| crystal | symmetry | functional | density of states at the Fermi level [per eV per atom] |
|---|---|---|---|
| Mg6Cd2Ga | No. 189 | DFT (r2SCAN) | 0.35 |
| Ba3YbRu2O9 | P63/mmc | DFT (r2SCAN) | 0.11 |